Computed values

When Sn₃SiO₈ in P3₂21 is calculated with r2SCAN, the mass density is 4.55 g/cc, the E_compound − E_competing phases is 320 meV atom⁻¹ and the crystal binding energy relative to isolated atoms is 4.94 eV atom⁻¹.
We ran r²SCAN+U on CoGaNbO₆ in C2 and found that its mass density is 4.80 g/cc and its E_compound − E_competing phases is 227 meV atom⁻¹.
We ran r2SCAN on Zr3TaC4 in Pm-3m and found that its mass density is 8.35 g/cc, its E_compound − E_competing phases is 26 meV atom⁻¹, its crystal binding energy relative to isolated atoms is 7.87 eV atom⁻¹ and its DOS(EF) is 0.20 per eV per atom.
When Co5Ni in P-62m is calculated with r2SCAN, the mass density is 9.25 g/cc, the crystal binding energy relative to isolated atoms is 4.68 eV atom⁻¹ and the DOS(EF) is 0.83 per eV per atom.